Task: estimate the PET-OMat-S (machine-learned potential) result for the hafnium zirconium nitride HfZr₅N₆ (#187) (biaxial ε∥ = +1.2%, (112̄0) plane).
Answer: elastic strain energy 5.037 meV/atom and half-trace of the in-plane stress tensor (compression negative) 5.623 GPa

Q: What does VASP (PBEsol with hybrid band edges) give for Mg-doped Ge (10^20.21 cm⁻³) grown at 450 °C?
A: The μ − μ_sat is 0.905 eV.

Q: What does DFT (PBE) give for ordered Sr₀.₅Ca₀.₅TiO₃ (#121) (biaxial ε∥ = -1.5%, (001) plane)?
A: The elastic strain energy is 5.583 meV/atom and the half-trace of the in-plane stress tensor (compression negative) is -4.709 GPa.

Task: estimate the a learned potential, on a structure that the potential relaxed and DFT didn't result for Rb₃HfTe₃Br (#194).
Answer: volume of the MLFF-optimized structure without DFT optimization 37.58 Å^3/atom, MLFF formation energy E_form of the MLFF-optimised structure without DFT re-optimisation -1.329 eV atom⁻¹ and MLIP energy above competing phases (MLIP-relaxed structure, no DFT relaxation) 48 meV/atom

Task: estimate the DFT (PBE) result for Mn₃SbN (#221).
Answer: maximum on-site magnetic moment 2.51 Bohr magnetons, volume magnetization μ0M 0.49 T, magnitude of the spin polarization at the Fermi level 8 % and lowest energy among non-FM spin configurations, referenced to FM -166 meV per magnetic atom
In experiments on Mn3SbN (T1 tetragonal (c/a > 1), P4/mmm), the ordered moment is 4.3 μB (for Mn, Mn(I,II) sites, total moment, neutron diffraction).

Task: estimate the r2SCAN meta-GGA result for the thallium niobium telluride TlNbTe₂ (#187) (wavelength: 633, thickness: 10).
Answer: smallest principal plasma frequency ħω_p 2.30 eV, width of the transparency window above the lowest plasmon 0.00 eV, optical reflectivity at a wavelength of 633 nm 36 %, localized surface plasmon resonance quality factor −ε1/ε2 at 633 nm 0.00, L* 66 and a* value -3

Q: What does DFT (PBE) give for LaMgGeH (#187)?
A: The average volume per atom is 19.0 Å^3/atom.

Task: estimate the r2SCAN+rVV10 result for MgZnSi2N4 (Pc) (at 20 GPa).
Answer: electron effective mass 0.39 m_0

Task: estimate the MACE-MPA-0+D3(BJ) (machine-learned potential) result for a two-dimensional crystal of ScSbSe₂Te (#160) (1L).
Answer: cleavage energy 0.55 J m-2

Q: What does r2SCAN with independent particles and HSE06's gap, at 589 nm give for Hg2Sb4O5Br4 (P21/c)?
A: The birefringence at 589 nm (if below the direct band gap) is 0.270 and the refractive index n at 589 nm (below the direct band gap) is 2.25.

Q: What does r2SCAN meta-GGA give for Nd₂TiO₃S₂ (#71)?
A: The ε_inf is 7.88, the lowest optical phonon frequency is -397 cm^-1, the ω_max(Γ) with LO–TO splitting is 596 cm^-1, the greatest of the three principal refractive indices is 3.04 and the largest principal value of Z*(Ti) is 9.67 e.

Q: What does r2SCAN+rVV10 give for Hg₃OI (#12)?
A: The formation energy per atom is -0.18 eV atom⁻¹.